BiGa2O2(AsO4) (C2/c) by hybrid DFT (HSE06) → calculated least direct gap 3.44 eV, calculated band gap with spin-orbit coupling 3.21 eV, calculated least direct gap with spin-orbit coupling 3.21 eV
rhombohedral Ag2GeTeO6 (R3) by DFT (r2SCAN) → electron density of states mass 0.28 m_e, effective density of conduction states at 300 K 3.7e+18 per cm³, distance to the next conduction band 3.72 eV, hole mass 2.0 m_e, hole density of states mass 8.4 m_e, effective density of valence states at 300 K 6.2e+20 per cm³
monoclinic WO2F (C2/c) by r²SCAN+U → sizes of spin moments (with spin-orbit coupling, W) 0.44 μB
tetragonal ordered Mg0.5Hg0.5Te (P-4m2), (001) biaxial strain, ε = -0.5% by DFT (PBEsol) → lowest optical phonon at the zone centre (negative if imaginary) 28.58 cm⁻¹